formula & space group & case & theory & remark & result \\
\hline
Br4 Cs2 I2 Mg1 Sr1 & #139 & - & r²SCAN+SOC & - & calculated band gap 4.24 eV \\
Ir2PdLi3 & Cmmm & on the lattice of Ir2PdZn3 & DFT-PBEsol & without LO-TO splitting & highest phonon wavenumber at q = 0 (without LO–TO splitting) 498 cm-1 \\